Formula & Symmetry & Method & Result \\
\hline
PdICl & P21/c & r²SCAN+rVV10 & volume of the conventional unit cell 327.1 Å³; number of atoms in the cell 12 \\
Al4Ga3Sr2Si & P-4m2 & MACE-MPA-0 (machine-learned potential) & volume of the unit cell (Z = 1) 213.4 Å³; volume per atom 21.34 Å³ \\
scheelite lithium yttrium fluoride & - & r²SCAN & unit cell volume (Z = 4) 285.4 Å³ \\
Na6Pt2O & Fm-3m & r²SCAN & volume of the conventional unit cell 732.6 Å³; number of atoms in the cell 36 \\
YCsS2 & P63/mmc & PET-OMat-S (machine-learned potential) & volume of the unit cell 234.6 Å³; number of formula units Z 2 \\
elemental silicon (Si) & P21/m & modified Tersoff (force field) & unit cell volume 206.9 Å³; number of atoms in the cell 10 \\
ZrTiSi2 & P21/m & r²SCAN+SOC & unit-cell volume 130.3 Å³; number of formula units Z 2 \\
Ga7Fe5 & I4mm & PBEsol & volume of the unit cell 350.3 Å³; number of formula units Z 2; volume per atom 14.60 Å³ \\
Co4Ir2V3Ta & Pmc21 & r²SCAN & conventional cell volume (Z = 2) 250.2 Å³ \\
Zr2Sn3S5Se5 & Cm & r²SCAN+D3(BJ) & unit-cell volume 742.6 Å³; number of formula units Z 2; volume per atom 24.75 Å³ \\
YbCN2 & R-3m & r²SCAN+rVV10 & unit cell volume (hexagonal axes, Z = 3) 167.8 Å³; volume per atom 13.98 Å³ \\
Ga2AlSb3 & I-4m2 & PBE & unit-cell volume (12 atoms) 360.2 Å³ \\